Within DFT (PBEsol), CuBa$_2$O$_2$Se (P4/mmm) is found to have a unit-cell volume of 116.8 Å³ and a number of formula units Z of 1.
Within DFT (r2SCAN), Sr6HgRe12O48 (P222) is found to have a unit-cell volume of 1328 Å³, a number of formula units Z of 1 and a volume per atom of 19.82 Å³.
V4Pt (R-3m) was studied in AM05, where its unit-cell volume (hexagonal axes, Z = 3) equals 197.7 Å³ and its volume per atom equals 13.18 Å³.
Na2Ir3O8 (C2/m) was studied in DFT (r2SCAN), where its unit-cell volume equals 341.4 Å³, its number of atoms in the cell equals 26 and its volume per atom equals 13.13 Å³.
Fe$_2$Ge$_3$ (P$\bar{4}$c2) was studied in DFT-LDA, where its unit-cell volume (20 atoms) equals 257.7 Å³.
Within MS0, potassium diiodoaurate (P6$_3$/mmc) is found to have a unit-cell volume of 445.5 Å³, a number of atoms in the cell of 8 and a volume per atom of 55.69 Å³.
W$_7$Hf$_2$ (P$\bar{3}$m1) was studied in PET-OMAD-S (machine-learned potential), where its unit-cell volume equals 148.5 Å³ and its number of formula units Z equals 1.
Within rVV10, C$_{24}$H$_{15}$PF$_6$O$_8$S$_8$ (P$\bar{1}$) is found to have a unit-cell volume (62 atoms) of 693.5 Å³.
MgK$_2$Cl$_4$ (I4/mmm) was studied in r²SCAN+rVV10, where its unit-cell volume (Z = 2) equals 371.6 Å³ and its volume per atom equals 26.54 Å³.
Within PBEsol+D3(BJ), InNaF$_4$ (R$\bar{3}$m) is found to have a unit-cell volume (hexagonal axes, 18 atoms) of 224.0 Å³.
RhOsBaP$_2$ (I$\bar{4}$m2) was studied in DFT (PBEsol), where its unit-cell volume equals 194.5 Å³, its number of atoms in the cell equals 10 and its volume per atom equals 19.45 Å³.
GaInAsSb (Pmm2) was studied in WC, where its unit-cell volume equals 113.4 Å³, its number of atoms in the cell equals 4 and its volume per atom equals 28.34 Å³.